Simulation summary

formula, space group, theory, result
Ca2SrP2, P-3m1, PET-OMat-S+D3(BJ) (machine-learned potential), volume of the unit cell (Z = 1) 137.9 Å³
In3GaSb4, R3m, GGA-PBEsol, volume of the unit cell (hexagonal axes) 794.9 Å³; number of atoms in the cell 24; volume per atom 33.12 Å³